Simulation summary

| formula | space group | functional | result |
|---|---|---|---|
| Li(XeF2)3(AsF6) | P21, monoclinic | r²SCAN+rVV10 | C11 33.0 GPa; C12 8.3 GPa; C13 6.2 GPa; C22 30.5 GPa; C23 5.0 GPa; C33 29.9 GPa |
| ScZnAlSn | Pmmm, orthorhombic | r²SCAN | C44 49.7 GPa; C55 42.5 GPa; C66 43.7 GPa |
| Co2RhGa4 | I4/mmm, tetragonal | r²SCAN | C11 215 GPa; C12 132 GPa; C13 120 GPa; C33 210 GPa; C44 98.4 GPa; C66 99.7 GPa |
| orthorhombic zinc silicon nitride | Pna21, orthorhombic | r²SCAN | C11 394 GPa; C12 146 GPa; C13 95.4 GPa; C22 374 GPa; C23 115 GPa; C33 453 GPa |
| LaY2Mg3 | P4/mmm, tetragonal | r²SCAN | C11 47.4 GPa; C12 33.9 GPa; C13 33.8 GPa; C33 44.1 GPa; C44 35.8 GPa; C66 38.3 GPa |
| caesium hexafluoroarsenate | R-3, rhombohedral | r²SCAN | C15 -0.7 GPa |
| CaYMn2O6 | Pmc21, orthorhombic | r²SCAN+U | C44 52.9 GPa; C55 114 GPa; C66 95.8 GPa |
| Ba2NdAlO5 | P21, monoclinic | r²SCAN | C46 -6.8 GPa |
| cesium tetrachloroaurate(III) | C2/c, monoclinic | r²SCAN+rVV10 | C46 -1.0 GPa |
| Ti4CuAuN2 | P-6m2 | r²SCAN | C11 317 GPa; C12 113 GPa; C13 109 GPa; C33 310 GPa |
| La2Al3Sn3 | Pmmm, orthorhombic | r²SCAN | C44 34.3 GPa; C55 33.7 GPa; C66 36.9 GPa |
| Ag3P2O7 | Imma, orthorhombic | r²SCAN | C11 82.6 GPa; C12 89.3 GPa; C13 50.4 GPa; C22 155 GPa; C23 58.7 GPa; C33 67.2 GPa |
| MnNi5P | P4/mmm, tetragonal | r²SCAN | C11 282 GPa; C12 163 GPa; C13 142 GPa; C33 284 GPa; C44 101 GPa; C66 119 GPa |
| FeV(PO4)2F2 | P-1, triclinic | r²SCAN+U | C44 57.9 GPa; C55 68.5 GPa; C66 57.7 GPa; C14 21.2 GPa; C15 22.9 GPa; C16 48.1 GPa |
| La3Cu4Ge2 | C2/m, monoclinic | r²SCAN | C46 -5.2 GPa |
| ScAgAuGa | F-43m, cubic | r²SCAN | C11 116 GPa; C12 111 GPa; C44 48.1 GPa |
| V2Te3 | C2/m | r²SCAN+rVV10 | C46 -1.9 GPa |
| Mg8In | I4/mmm | r²SCAN | C11 75.8 GPa; C12 21.7 GPa; C13 28.1 GPa; C33 68.4 GPa; C44 27.7 GPa; C66 18.2 GPa |
| MgCdSeS | P3m1, trigonal | r²SCAN+rVV10 | C11 79.1 GPa; C12 47.0 GPa; C13 40.3 GPa; C33 88.3 GPa; C44 14.6 GPa; C14 -0.9 GPa |
| TaS4 | C2/c, monoclinic | r²SCAN+rVV10 | C46 -4.4 GPa |
| ScPd4Sn | C2/m, monoclinic | r²SCAN | C44 54.8 GPa; C55 31.3 GPa; C66 61.7 GPa; C15 7.1 GPa; C25 5.4 GPa; C35 -2.4 GPa |
| La2IrPd | P21/m | r²SCAN | C11 95.4 GPa; C12 73.7 GPa; C13 54.7 GPa; C22 113 GPa; C23 78.1 GPa; C33 110 GPa |
| ordered Ba3As1.5P0.5 | P21/c, monoclinic | r²SCAN+rVV10 | C11 45.0 GPa; C12 25.3 GPa; C13 20.0 GPa; C22 64.9 GPa; C23 20.5 GPa; C33 31.1 GPa |
| HfZr2IrCu2Al3 | Amm2, orthorhombic | r²SCAN | C44 71.9 GPa; C55 103 GPa; C66 107 GPa |
| sodium zinc arsenate | P63, hexagonal | r²SCAN | C11 97.4 GPa; C12 45.3 GPa; C13 18.1 GPa; C33 55.9 GPa; C44 20.8 GPa |
| beta-lithium ferrophosphate | - | r²SCAN+U | C11 199 GPa; C12 74.5 GPa; C13 73.1 GPa; C22 229 GPa; C23 87.7 GPa; C33 169 GPa |
| C22H22Cl2S2 | P-1, triclinic | r²SCAN+rVV10 | C11 21.3 GPa; C12 12.0 GPa; C13 10.1 GPa; C22 18.0 GPa; C23 12.5 GPa; C33 16.8 GPa |
| Ca2Mg3Cu2 | C2/m, monoclinic | r²SCAN | C11 60.2 GPa; C12 32.3 GPa; C13 22.1 GPa; C22 63.4 GPa; C23 39.3 GPa; C33 68.3 GPa |
| strontium metaborate | Pbcn, orthorhombic | r²SCAN | C44 19.6 GPa; C55 21.3 GPa; C66 77.2 GPa |
| MgHfMoO6 | P42nm, tetragonal | r²SCAN | C11 231 GPa; C12 152 GPa; C13 113 GPa; C33 383 GPa; C44 82.3 GPa; C66 175 GPa |
| HfSeS | P21/m, monoclinic | r²SCAN+rVV10 | C11 137 GPa; C12 26.4 GPa; C13 8.6 GPa; C22 138 GPa; C23 7.5 GPa; C33 34.0 GPa |
| zirconium monosilicide | Pnma, orthorhombic | r²SCAN | C11 241 GPa; C12 113 GPa; C13 76.0 GPa; C22 251 GPa; C23 80.6 GPa; C33 310 GPa |